[r2SCAN+rVV10] Sn6TeSe3S2 in C2/m: nearest-neighbour bond length d(Sn–S) = 2.66 Å, nearest-neighbour bond length d(Sn–Se) = 2.75 Å, nearest-neighbour bond length d(Sn–Te) = 3.14 Å
[r²SCAN] Co3AuAl4 in P4/mmm: nearest-neighbour bond length d(Co–Al) = 2.47 Å, nearest-neighbour bond length d(Au–Al) = 2.62 Å
[r²SCAN] Zr3Ni2PdAl3 in P-62m: nearest-neighbour bond length d(Pd–Al) = 2.53 Å, nearest-neighbour bond length d(Ni–Al) = 2.61 Å, nearest-neighbour bond length d(Zr–Ni) = 2.74 Å
[r²SCAN] ordered Sr0.05Ca0.95 in P4/mmm: shortest Ca–Ca distance = 3.93 Å, nearest-neighbour bond length d(Sr–Ca) = 3.95 Å
[r²SCAN] Li3Sc(BO3)2 in P2_1/c: nearest-neighbour bond length d(B–O) = 1.37 Å, nearest-neighbour bond length d(Li–O) = 1.89 Å, nearest-neighbour bond length d(Sc–O) = 2.09 Å
[r²SCAN] TlCu2(SeO3)2 in P-1: nearest-neighbour bond length d(Se–O) = 1.69 Å, nearest-neighbour bond length d(Cu–O) = 1.97 Å, nearest-neighbour bond length d(Tl–O) = 2.75 Å
[r²SCAN] Mg6In5Ga in C2/m: nearest-neighbour bond length d(Mg–Ga) = 2.99 Å, nearest-neighbour bond length d(Mg–In) = 3.02 Å
[r²SCAN] In3Sn4Bi in Pmn21: shortest Sn–Sn distance = 3.02 Å, nearest-neighbour bond length d(In–Sn) = 3.03 Å, nearest-neighbour bond length d(Sn–Bi) = 3.12 Å, nearest-neighbour bond length d(In–Bi) = 3.19 Å
[r2SCAN+rVV10] FrCuAm2S4 in Cmcm: nearest-neighbour bond length d(Cu–S) = 2.31 Å, nearest-neighbour bond length d(Am–S) = 2.76 Å, nearest-neighbour bond length d(Fr–S) = 3.42 Å
[r2SCAN+rVV10] Tl2PbIn2I6 in C2/m: nearest-neighbour bond length d(Pb–I) = 3.23 Å, nearest-neighbour bond length d(In–I) = 3.42 Å, nearest-neighbour bond length d(Tl–I) = 3.43 Å
[r2SCAN+rVV10] Zr3BrCl7 in P3m1: nearest-neighbour bond length d(Zr–Cl) = 2.52 Å, nearest-neighbour bond length d(Zr–Br) = 2.72 Å
[r²SCAN] BaMgPd2Zn2 in P-3m1: nearest-neighbour bond length d(Pd–Zn) = 2.56 Å, nearest-neighbour bond length d(Mg–Pd) = 2.88 Å, nearest-neighbour bond length d(Ba–Zn) = 3.56 Å
[r²SCAN] Ca2ErRuO6 in P2_1/c: nearest-neighbour bond length d(Ru–O) = 1.95 Å, nearest-neighbour bond length d(Er–O) = 2.19 Å, nearest-neighbour bond length d(Ca–O) = 2.33 Å
[r2SCAN+rVV10] C14H15IO4S in P-1: nearest-neighbour bond length d(C–H) = 1.08 Å, nearest-neighbour bond length d(C–O) = 1.21 Å, shortest C–C distance = 1.36 Å, nearest-neighbour bond length d(O–S) = 1.50 Å, nearest-neighbour bond length d(C–I) = 2.10 Å
[r²SCAN] SrAsH in P2_1/m: nearest-neighbour bond length d(As–H) = 1.54 Å, nearest-neighbour bond length d(Sr–H) = 2.73 Å
[r2SCAN+rVV10] AgSCl5 in Imma: nearest-neighbour bond length d(S–Cl) = 2.02 Å, nearest-neighbour bond length d(Ag–Cl) = 2.54 Å
[r2SCAN+U] Ti15NbO32 in P-4m2: nearest-neighbour bond length d(Ti–O) = 1.93 Å, nearest-neighbour bond length d(Nb–O) = 1.95 Å
[r2SCAN+rVV10] CaPo in Fm-3m: nearest-neighbour bond length d(Ca–Po) = 3.25 Å
[r²SCAN] Ti4Ru3Cu in Pmmm: nearest-neighbour bond length d(Ti–Ru) = 2.64 Å, nearest-neighbour bond length d(Ti–Cu) = 2.65 Å
[r²SCAN] DyCr6Ge6 in Amm2: shortest Ge–Ge distance = 2.53 Å, shortest Cr–Cr distance = 2.56 Å, nearest-neighbour bond length d(Cr–Ge) = 2.57 Å, nearest-neighbour bond length d(Dy–Ge) = 2.88 Å
[r²SCAN] V2Co5GaB2 in P4/mbm: nearest-neighbour bond length d(Co–B) = 1.99 Å, nearest-neighbour bond length d(Co–Ga) = 2.40 Å, nearest-neighbour bond length d(V–B) = 2.40 Å
[r²SCAN] SiO2 (silicon dioxide) in I-43m: nearest-neighbour bond length d(Si–O) = 1.61 Å
[r2SCAN+rVV10] ordered Mg0.5Zn0.5Te in Pmc2_1: nearest-neighbour bond length d(Zn–Te) = 2.64 Å, nearest-neighbour bond length d(Mg–Te) = 2.77 Å
[r²SCAN] Ba3Mg7Ge4 in C2/m: nearest-neighbour bond length d(Mg–Ge) = 2.77 Å, nearest-neighbour bond length d(Ba–Ge) = 3.41 Å